First-principles data

TaRe (space group Pm-3m, no. 221) was studied in r2SCAN+rVV10, where its unit cell volume (2 atoms) equals 32.12 Å³.